Computed values

* hexagonal S2 Se2 V1 W1 (space group P-6m2, No. 187): r2SCAN+rVV10 shifted to the HSE06 gap ordinary index no at 589 nm (E ⊥ c) 4.36, c-axis refractive index at 589 nm 3.42